Sc3CS2 (C2/m); DFT-r2SCAN; Sc 3d partial density of states at the Fermi level per eV per Sc atom 0.53; C 2p partial density of states at the Fermi level per eV per C atom 0.059; S 3p partial density of states at the Fermi level per eV per S atom 0.049
Bi2Y2O7 (Fd-3m); DFT-r2SCAN; unscreened free-carrier plasma energy ħω_p 1.31 eV; energy of the lowest-lying plasmon 0.78 eV; width of the transparency window above the plasmon 1.36 eV; αs (opaque sample) 81 %; light transmittance τv of a 10 nm layer 77 %; average imaginary part of the interband relative permittivity (800–2500 nm) 0.11